Computed values

crystal  space group  system  method  remark  result
monoclinic V9Mo2  C2/m  -  HSE06  -  density of states within about 0.4 eV of the Fermi level 1.036 states/eV per atom
orthorhombic Sr2Pd2Au  Immm  -  r2SCAN  -  absorption of a small sphere in water (400 to 700 nm) 22 μm²/μm³; absorption of a small sphere in water (700 to 1350 nm) 8.7 μm²/μm³
Pt4In3Ga  I4/mmm  -  LDA  -  density of states within about 0.2 eV of the Fermi level 0.389 states/eV per atom
orthorhombic Cu2MgIn2S5  C2221  temperature: 300  r2SCAN  -  lattice thermal conductivity along c at 300 K by the Boltzmann equation in r2SCAN 6.30 W/(m K); rise in the lattice thermal conductivity in r2SCAN at 300 K with one isotope of each element 0.45 %
orthorhombic FeMg5Cd  Ama2  -  PBEsol  not the ground state  volume 19.9 Å³ per atom
KTP-type KSnO(PO4)  -  Al substitutional on Sn, Wyckoff position 4a (0.25, 0.75, 0.8)  r2SCAN with HSE06 band edges  -  unpaired electrons (charge +1) 0.00; unpaired electrons (charge 0) 1; unpaired electrons (charge -1) 0.00
cubic Yb2Sn2O7  Fd-3m  -  r2SCAN and HSE06  -  static dielectric constant 15.8
monoclinic RhICl2  C2/m  -  r2SCAN+rVV10 shifted to the HSE06 gap  -  refractive index at long wavelengths 2.48; electronic permittivity 6.17; refractive index at 589 nm 2.76; birefringence at long wavelengths 0.355; birefringence at 589 nm 0.474; onset of direct absorption at 1 per μm 2.51 eV
cubic Ti2IrPd  Fm-3m  -  r2SCAN  -  formation energy -0.72 eV per atom
orthorhombic Sr4SeTe2S  Cmmm  -  LDA+SOC  -  volume 31.2 Å³ per atom
monoclinic ScMgHfZr3  P21/m  -  r2SCAN  -  field gradient Vzz (Sc) -1.29 ×10²¹ V/m²; field gradient's asymmetry (Sc) 0.44; quadrupole coupling size (Sc) 6.85 MHz; highest NQR line (Sc) 1.44 MHz; field gradient Vzz (Mg) -1.07 ×10²¹ V/m²; field gradient's asymmetry (Mg) 0.01
monoclinic Lu4Te3S3O  C2  -  r2SCAN  -  volume 24.7 Å³ per atom
hemusite (Cu6SnMoS8)  -  under 2 GPa pressure  r2SCAN  -  hole mass (harmonic mean over directions) 0.511 m_e
SnPt2S4Se2  P3m1  +1.5% uniaxial strain along [1-100]  HSE06+D3(BJ)  -  lowest optical phonon at the zone centre (negative if imaginary) 31.79 cm⁻¹
tetragonal Th2CuC2  I4/mmm  -  r2SCAN  -  mean Bader charge (Th) 1.96 e; mean Bader charge (Cu) -0.23 e; mean Bader charge (C) -1.84 e
(100) orthorhombic Fe2B7 surface  Pbam  FeB3 termination above 2 B  r2SCAN  -  work function 4.72 eV
cubic Cs2TeCl6 (110)/cubic Y2O3 (110) stack  -  -  r2SCAN+rVV10  -  work of separation 0.293 J/m²; shortest distance across 2.79 Å; interface dipole 0.101 eV
Zr2S  Pnma  (801) surface  r2SCAN+rVV10  -  work function 3.70 eV
orthorhombic ZrMo3N2  Amm2  -  HISS  -  density of states within about 0.2 eV of the Fermi level 0.266 states/eV per atom
Sr3CaMn2O5S2  I-4m2  -  r2SCAN  -  energy above hull 92 meV/atom; cohesive energy 5.12 eV/atom; density 4.30 g/cm³
trigonal Fe2Zn  P-3m1  -  r2SCAN  -  interband ε2 (0.5 eV) 25; interband ε2 (0.75 eV) 15; interband ε2 (1 eV) 14; interband ε2 (1.25 eV) 15; interband ε2 (1.5 eV) 17; interband ε2 (2 eV) 16
(100) monoclinic Ga8Al3 surface  C2/m  slab thickness = 12.8 Å  HSE06  doubtful  density of states within about 0.2 eV of the Fermi level 0.298 states/eV per atom
La2IrAgZn  P21/m  (100) surface, ending in Zn over Ag  r2SCAN  -  surface energy 0.82 J/m²
monoclinic Pb8Sn7WTe16  Cm  -  r2SCAN+rVV10  -  bulk modulus 37 GPa